At the r2SCAN+rVV10 level, orthorhombic CsCdPuTe3 in Cmcm shows an electric field gradient V_zz at Cs of 2.46 ×10²¹ V/m², a η of the EFG at Cs of 0.34, a modulus of the cesium nuclear quadrupole coupling e²Qq/h of 0.204 MHz, a highest pure quadrupole resonance frequency of cesium of 0.043 MHz, an electric field gradient V_zz at Cd of -5.58 ×10²¹ V/m² and a η of the EFG at Cd of 0.30.

At the DFT-r2SCAN level, orthorhombic MoRu6Al5 in Cmmm shows an electric field gradient V_zz at Mo of -0.59 ×10²¹ V/m², a η of the EFG at Mo of 0.07, a modulus of the molybdenum nuclear quadrupole coupling e²Qq/h of 0.312 MHz and a highest pure quadrupole resonance frequency of molybdenum of 0.093 MHz.

At the DFT-r2SCAN level, LiAg2F4 in Fddd shows an electric field gradient V_zz at F of 8.18 ×10²¹ V/m² and a η of the EFG at F of 0.49.

According to r2SCAN+U, MgCoGaO4 in P4122 has an electric field gradient V_zz at Mg of -0.24 ×10²¹ V/m², a η of the EFG at Mg of 0.93, a modulus of the magnesium nuclear quadrupole coupling e²Qq/h of 1.14 MHz, a highest pure quadrupole resonance frequency of magnesium of 0.305 MHz, an electric field gradient V_zz at Co of -0.69 ×10²¹ V/m² and a η of the EFG at Co of 0.72.

At the r2SCAN+rVV10 level, monoclinic C4H12N2O8SeU in C2/m shows an electric field gradient V_zz at U of 96.7 ×10²¹ V/m², a η of the EFG at U of 0.18, an electric field gradient V_zz at Se of -33.4 ×10²¹ V/m² and a η of the EFG at Se of 0.01.

According to r2SCAN+rVV10, cubic La3Pd3Bi4 in I-43d has an electric field gradient V_zz at La of 4.56 ×10²¹ V/m², a η of the EFG at La of 0.00, a modulus of the lanthanum nuclear quadrupole coupling e²Qq/h of 22.7 MHz, a highest pure quadrupole resonance frequency of lanthanum of 4.86 MHz, an electric field gradient V_zz at Pd of -3.24 ×10²¹ V/m² and a η of the EFG at Pd of 0.00.

According to DFT-r2SCAN, tetragonal BiZnO2F in P4mm has an electric field gradient V_zz at F of 4.71 ×10²¹ V/m² and a η of the EFG at F of 0.00.

At the r2SCAN+U+rVV10 level, triclinic C8H16CoO12 in P-1 shows an electric field gradient V_zz at Co of -9.80 ×10²¹ V/m², a η of the EFG at Co of 0.91, a modulus of the cobalt nuclear quadrupole coupling e²Qq/h of 99.5 MHz and a highest pure quadrupole resonance frequency of cobalt of 19.4 MHz.